We ran r²SCAN+U on monoclinic InGaV$_{2}$O$_{6}$ (P2/c, no. 13) and found that its total spin moment per formula unit is 0.00 μB.
We ran r2SCAN on trigonal Fe$_{2}$Zn$_{5}$ (P3m1, no. 156) and found that its net moment is 5.03 μB/formula unit.
We ran r2SCAN on B2 NiMn (Pm$\bar{3}$m, no. 221) and found that its net moment per formula unit is 4.76 μB.
When orthorhombic FePdNi$_{3}$ (Cmcm, no. 63) is calculated with SOGGA (remark: another spin order may be lower), the M$_{tot}$ is 5.07 μB per formula unit.
We ran r2SCAN on tetragonal Mn$_{2}$Co (I4/mmm, no. 139) and found that its magnetic moment is 0.00 μB per formula unit.
When orthorhombic BaZn$_{3}$Al$_{2}$ (Cmcm, no. 63) is calculated with r2SCAN, the total spin moment is 0.00 μB per formula unit.
When Li3MnO4 (Pmn21) is calculated with r2SCAN (remark: the magnetic order is undecided), the total magnetic moment is 2.0 μB/formula unit.
We ran LDA on hexagonal CsVBr$_{3}$ (P6$_{3}$/mmc, no. 194) (remark: not the ground state) and found that its net magnetic moment is 3.0 μB/formula unit.
We ran r²SCAN+rVV10 on tetragonal TiSn$_{2}$O$_{4}$ (P4$_{2}$/mbc, no. 135) and found that its total magnetic moment per formula unit is 0.00 Bohr magnetons.
When rhombohedral RbSbF$_{6}$ (rubidium hexafluoroantimonate) (R$\bar{3}$, no. 148) is calculated with r2SCAN, the M$_{tot}$ is 0.00 μB per formula unit.
We ran r²SCAN+D4 on tetragonal LiBH$_{4}$ (lithium borohydride) (P4$_{2}$/nmc, no. 137) and found that its net magnetic moment is 0.00 μB/formula unit.
When tetragonal K$_{2}$NiCl$_{5}$ (I4mm, no. 107) is calculated with HSE06, the net magnetic moment is 1.00 μB/formula unit.
We ran r2SCAN on hexagonal Hg$_{2}$Nb$_{3}$TeS$_{6}$ (P$\bar{6}$2m, no. 189) and found that its net moment per formula unit is 0.00 μB.
When BaZrNbSe5 (P-6) is calculated with r2SCAN, the magnetic moment per formula unit is 0.99 μB.
When Cu3P (I-43d) is calculated with r2SCAN, the magnetic moment is 0.00 μB per formula unit.
When tetragonal Ta$_{2}$MnOs (P4/mmm, no. 123) is calculated with SOGGA, the total magnetic moment is 0.22 μB per formula unit.
When Gd2MnC4 (I222, no. 23) is calculated with r2SCAN, the total magnetic moment per formula unit is 12.80 μB.
When orthorhombic Cu$_{2}$CoSiSe$_{4}$ (Fmm2, no. 42) is calculated with WC, the total spin moment is 0.00 μB per formula unit.
We ran PBEsol on orthorhombic VAsF (Cmmm, no. 65) and found that its total magnetic moment per formula unit is 0.00 Bohr magnetons.
We ran r²SCANh on monoclinic MnF$_{3}$ (manganese(III) fluoride) (C2/m, no. 12) and found that its magnetic moment per formula unit is 0.00 μB.
When monoclinic RuCo$_{2}$ (C2/m, no. 12) is calculated with r2SCAN (remark: another spin order may be lower), the net moment per formula unit is 3.59 μB.
We ran HSE06 on hexagonal CoFe$_{3}$In$_{3}$SnO$_{12}$ (P6$_{3}$mc, no. 186) (remark: the magnetic order is undecided) and found that its total magnetic moment per formula unit is 0.00 μB.
When hexagonal BaAl$_{2}$O$_{4}$ (barium aluminate) (P6$_{3}$22, no. 182) is calculated with r²SCAN+rVV10, the net magnetic moment is 0.00 μB per formula unit.
We ran TASK on trigonal BaMnOsO$_{6}$ (P312, no. 149) (remark: another spin order may be lower) and found that its net moment per formula unit is 5.00 μB.